Calculations on Li2Pt [P6/mmm] with derived from VASP (r2SCAN) and from the RPA on formation and cohesion (on r2SCAN's orbitals) yield an unsigned error in the DFT E_form relative to RPA of 0.051 eV per atom.